Simulation summary

[r2SCAN] LaMg2ZnP3 (P6_3/mmc), T = 300 K: median speed of heat-carrying phonons along the highest-κ direction = 2.1 km s⁻¹, τ_median of heat carriers along the axis of largest κ = 12 ps
[r2SCAN] MnFe2Sn3 (Cmmm), (221) surface: specific surface energy = 1.07 J m⁻²
[r2SCAN] SmRu4Sn6 (I-42m) (remark: metallic, and in good metals electrons carry most of the heat): Pugh ratio (K/G) = 2.05, longitudinal sound velocity = 4.87 km s⁻¹, sound velocity v_T (shear mode) = 2.65 km s⁻¹, average sound speed v_avg = 2.96 km s⁻¹, Θ_D = 319 K, minimal lattice thermal conductivity (k_min) = 0.74 W m-1 K-1
[r2SCAN] Ti4Co2In5 (P2/m) (remark: metallic, and in good metals electrons carry most of the heat): Pugh ratio (K/G) = 1.59, longitudinal sound velocity = 5.05 km s⁻¹, sound velocity v_T (shear mode) = 2.95 km s⁻¹, average sound speed v_avg = 3.27 km s⁻¹, Θ_D = 372 K, minimal lattice thermal conductivity (k_min) = 0.89 W m-1 K-1
[r2SCAN] Na2PdH4 (P42/mnm): G = 11 GPa, tensile modulus = 29 GPa
[r²SCAN+rVV10] PdTe2/1L-MoS2 contact: unrelaxed work of adhesion = 0.289 J m⁻², interfacial spacing = 3.41 angstrom, contact work function = 4.80 eV, vacuum level change (sheet-covered minus bare surface) = 0.0966 eV
[r2SCAN] Ba3Rh2In2 (Pbcm): 5p orbital population per In atom (occupied states) = 2.5, mean energy of the filled indium 5p states measured from the Fermi level = -1.61 eV
[r2SCAN] Fr2TlInF6 (Fm-3m): n-type DOS effective mass = 2.9 mₑ, N_C (300 K) = 1.2e+20 cm^-3, energy separation between the two lowest conduction bands = 1.28 eV, effective hole mass = 1.3 mₑ, valence band DOS mass = 3.4 mₑ, effective DOS N_v (T = 300 K) = 1.6e+20 cm^-3
[HSE06, on the structure from r²SCAN, of the electrons alone, at long wavelengths] Gd3AlO6 (P-1): birefringence Δn calculated with HSE06 = 0.027, refractive index from the HSE06 hybrid functional = 1.964
[r²SCAN+rVV10 with HSE06 band edges] K3AlAs2 (P-1), Tm on K's site, site 2i at 0.46 0.42 0.31 (remark: further charges may be stable): N_unpaired (excluding 4f, q = +2) = 0.00, N_unpaired (excluding 4f, q = +1) = 1, N_unpaired (excluding 4f, q = 0) = 0.00
[r2SCAN] Ti2NiCu (P4/mmm): DOS at E_F = 1.01 per eV per atom
[r2SCAN] Y2Co5Ni12 (R-3m): net magnetization = 0.80 μ_B/atom
[r2SCAN] CaAu4Al8Si (P4mm): main component V_zz of the EFG tensor at Ca = 2.11 ×10²¹ V/m², asymmetry parameter of the electric field gradient at Ca = 0.00, magnitude of the Ca quadrupole coupling constant = 2.08 MHz, maximum calcium nuclear quadrupole resonance (NQR) frequency = 0.446 MHz, main component V_zz of the EFG tensor at Si = -1.42 ×10²¹ V/m², asymmetry parameter of the electric field gradient at Si = 0.00
[LDA] YBiO2I2 (P4mm), neutral missing I atom (next to 1 Bi, 8 I, 4 O and 4 Y), 24-atom host supercell, chemical potentials taken from the elemental phases: formation enthalpy = 4.34 eV
[r2SCAN] Zr6ZnGa (Pm-3): atomic volume = 20.7 Å^3/atom
[r²SCAN+rVV10] film of monoclinic BiSe2(100) on cubic BAs(110): interface separation energy = 1.31 J m⁻², shortest interatomic distance across the interface = 2.04 angstrom
[r²SCAN+rVV10] CeUH2Cl4 (P-6m2): nearest-neighbour Ce–H distance = 2.28 angstrom, nearest-neighbour U–H distance = 2.28 angstrom, nearest-neighbour Ce–Cl distance = 2.89 angstrom, nearest-neighbour U–Cl distance = 2.89 angstrom
[HSE06] Ba2Ca2P2O (I4/mmm): calculated band gap = 1.14 eV
[HISS] Sc3Co2In4 (P-6): DOS near E_F (about ±0.4 eV) = 0.242 states/eV per atom, degree of spin polarisation around E_F = 13.82 %, maximum local spin moment = 1.401 μB
[r2SCAN] BaSeF6 (R-3m): E_hull = 44 meV per atom, cohesive energy = 3.90 eV per atom, crystallographic density D_x = 4.61 g/cm3
[r2SCAN] Co3MnN4 (P-43m) (remark: the magnetic order is undecided): net magnetization = 0.23 μ_B/atom
[HSE06 + spin-orbit coupling] MgHgCd2Se4 (I-42m), negative charge carriers (e⁻): highest power factor normalised by the relaxation time at 300 K = 1.4 ×10¹⁰ W/(m K² s), highest power factor normalised by the relaxation time at 600 K = 3.9 ×10¹⁰ W/(m K² s), highest power factor normalised by the relaxation time at 900 K = 7.0 ×10¹⁰ W/(m K² s)
[r2SCAN] RbNa2BN2 (I4/mmm): enthalpy of formation = -0.65 eV per atom
[r2SCAN] CaFeCoC2 (I-4m2): reflectivity at 450 nm = 41 %, reflectivity at 550 nm = 45 %, reflectivity at 633 nm = 44 %, reflectivity at 650 nm = 43 %
[HSE06+D3(BJ)] HfSnS2Te2 (P3m1), neutral Te on the Sn site (next to 6 Te), 36-atom host supercell, chemical potentials taken from the elemental phases (remark: doubtful: it includes the strain energy of another functional's geometry): formation enthalpy = 0.77 eV
[r2SCAN] Ca4Au3Si (Pmm2): Fermi-level density of states g(E_F) in the presence of SOC = 0.55 per eV per atom
[SG4] LaAg5Se4 (C2/m), -0.8% biaxial strain in the (100) plane: atomic volume = 23.0 Å^3/atom
[r²SCAN+rVV10] Ca2HgZnS4 (I-42m): enthalpy of formation = -1.31 eV per atom
[r²SCAN+rVV10] HoCCl6 (C2/m): atomic volume = 27.3 Å^3/atom
[r2SCAN] Ra2Pt3O8 (C2/m): nearest-neighbour Pt–O distance = 2.01 angstrom, nearest-neighbour Ra–O distance = 2.57 angstrom
[r2SCAN] La2In3Ga (Pmm2): 5d orbital population per La atom (occupied states) = 2.0, mean energy of the filled lanthanum 5d states measured from the Fermi level = -1.56 eV, 4f orbital population per La atom (occupied states) = 0.1, mean energy of the filled lanthanum 4f states measured from the Fermi level = -1.25 eV, 5s orbital population per In atom (occupied states) = 1.0, mean energy of the filled indium 5s states measured from the Fermi level = -6.08 eV
[r2SCAN] RuPt (R-3m): Fermi-level density of states g(E_F) in the presence of SOC = 0.89 per eV per atom, cohesion energy calculated with SO coupling = 5.63 eV per atom